Simulation summary

[r2SCAN] tetragonal NiBe8 in I4/mmm, #139: total spin moment per formula unit = 0.00 μB
[r2SCAN] tetragonal CaLa2Zn2 in P4/mbm, #127: total spin moment = 1.21 μB per formula unit
[r2SCAN] Gd3BiO3 in C2/m: magnetic moment per formula unit = 0.00 μB
[PBEsol] MoFe5 in P-62m (remark: another spin order may be lower): magnetic moment = 0.95 μB per formula unit